Simulation summary

Cu2NiTaO6 (P1) by r²SCAN+U => energy above hull 85 meV/atom, density 7.43 g/cm³, formation energy with spin-orbit coupling -1.643 eV/atom
LiInSn2Br6 (R3) by r²SCAN+rVV10 => energy above hull 69 meV/atom, cohesive energy 2.94 eV/atom, density 4.30 g/cm³, formation energy with spin-orbit coupling -0.922 eV/atom
CdTcCl6 (P-31m) by r²SCAN+rVV10 => energy above hull 43 meV/atom, cohesive energy 3.12 eV/atom, density 3.34 g/cm³
Ba6Rh2Au (P-31m) by r2SCAN => energy above hull 13 meV/atom, cohesive energy 3.29 eV/atom, density 5.20 g/cm³, formation energy with spin-orbit coupling -0.332 eV/atom
Sr4CoTiO8 (Cmmm) by r²SCAN+U => energy above hull 0.0 meV/atom, density 5.33 g/cm³
SrZn(CO3)2 (R-3) by r2SCAN => energy above hull 23 meV/atom, cohesive energy 5.55 eV/atom, density 3.92 g/cm³
barite-type CaSO4 (Pnma) by r2SCAN => energy above hull 44 meV/atom, cohesive energy 5.08 eV/atom, density 3.20 g/cm³ [expt.: CaSO4 (CaSO4 II (anhydrite), Cmcm): density 2.96 g/cm³; CaSO4 (Cmcm): cohesive energy 2887.8 kJ/mol (298 K, enthalpy of atomisation at 298.15 K)]
TlO(OH) (Pmn2_1) by r2SCAN => energy above hull 0.0 meV/atom, cohesive energy 3.41 eV/atom, density 8.72 g/cm³, formation energy with spin-orbit coupling -0.861 eV/atom